Simulation summary

Compound; Symmetry; System; Functional; Energy of adsorption of OH from the Heyd–Scuseria–Ernzerhof (HSE06) functional [eV]
iron(III) molybdate (Fe2Mo3O12); Pbcn, No. 60; (100) surface plane, slab: large; the study of adsorption in HSE06 (starting from r2SCAN's structures); 2.71